First-principles data

We ran r2SCAN on RbScPBr (space group R3m) and found that its unit-cell volume (hexagonal axes, Z = 3) is 338.9 Å³.
We ran PBEsol on the cesium rubidium thallium antimonide CsRbTlSb (space group Imm2, #44) and found that its cell volume (Z = 2) is 333.1 Å³.
When palladium(II) bromide (PdBr2) (space group P2_1/c, #14) is calculated with r2SCAN+rVV10, the conventional cell volume (Z = 2) is 151.7 Å³ and the volume per atom is 25.29 Å³.
We ran AM05 on Sn2HfSiO8 (space group C2/m, #12) and found that its unit cell volume is 265.5 Å³, its number of atoms in the cell is 24 and its volume per atom is 11.06 Å³.
We ran MS2 on Ta (space group Fm-3m) and found that its volume of the conventional unit cell is 72.73 Å³, its number of atoms in the cell is 4 and its volume per atom is 18.18 Å³.
When molybdenum (Mo) (space group Im-3m, #229) is calculated with r2SCAN+D3(BJ)-ATM, the unit-cell volume is 31.07 Å³, the number of atoms in the cell is 2 and the volume per atom is 15.53 Å³.
We ran PET-OMAD-S (machine-learned potential) on TlIn7Te4 (space group Cm) and found that its cell volume V is 732.4 Å³ and its number of formula units Z is 2.
We ran SevenNet-l3i5 (machine-learned potential) on Mg2Zn2SnPbO8 (space group C2/m, #12) and found that its unit cell volume (28 atoms) is 344.6 Å³.
When the scandium silicide Sc5Si3 (space group P6_3/mcm, #193) is calculated with r2SCAN, the volume of the conventional unit cell is 314.9 Å³ and the number of formula units Z is 2.
When V4CP2 (space group P-62m, #189) is calculated with PBE, the cell volume is 248.8 Å³ and the number of formula units Z is 3.
We ran MACE-MPA-0 (machine-learned potential) on CsKMgSnS4 (space group I222, #23) and found that its cell volume V (Z = 2) is 465.1 Å³.
When IrPtCuAl intermetallic (space group Pmmm, #47) is calculated with r2SCAN, the volume of the unit cell (Z = 1) is 53.64 Å³.